At the r2SCAN+U level, triclinic Rb2Ni(H2P2O7)2·2H2O (space group P-1) shows a magnetization M of 0.06 μB/atom.

At the r2SCAN+U level, trigonal Ca1 F6 Mo1 Na1 (space group P-31c) shows a magnetization M of 0.00 μB/atom.

At the r2SCAN level, tetragonal Cr1 Ni2 Pt1 (space group I-4m2) shows a magnetization M of 0.00 μB/atom.

According to r2SCAN, Ba2LuRuO6 (space group Fm-3m) has a magnetization M of 0.00 μB/atom.

At the PBEsol+SOC level, Ni8Sn (space group I4/mmm) shows a magnetization M of 0.26 μB/atom.

According to r2SCAN, orthorhombic Al1 Fe2 Lu3 Si2 (space group Cmcm) (remark: the magnetic order is undecided) has a magnetization M of 0.00 μB/atom.

At the r2SCAN+rVV10 level, orthorhombic Cs1 Cu1 Pu1 S3 (space group Cmcm) shows a magnetization M of 0.67 μB/atom.

At the r2SCAN level, LiY2OsO6 (space group P21/c) shows a magnetization M of 0.00 μB/atom.

At the r2SCAN level, orthorhombic Co1 Hf1 Ni1 Zr1 (space group Amm2) shows a magnetization M of 0.00 μB/atom.

According to r2SCAN, forsterite (Mg2SiO4) (space group Pnma) has a magnetization M of 0.00 μB/atom.

According to LDA, HfMn2Hg3 (space group P4/mmm) has a magnetization M of 0.00 μB/atom.

According to r2SCAN, cubic Fe4 Rh1 Zr1 (space group F-43m) has a magnetization M of 1.76 μB/atom.

At the r2SCAN+rVV10 level, FeZr6Cl15 (space group Im-3m) shows a magnetization M of 0.05 μB/atom.

According to WC, orthorhombic Mg1 Ni1 O2 (space group Pmmm) has a magnetization M of 0.00 μB/atom.

According to r2SCAN, TiPdAl2 (space group P4/mmm) has a magnetization M of 0.00 μB/atom.

According to r2SCAN, Gd3BiO7 (space group Cmcm) has a magnetization M of 0.00 μB/atom.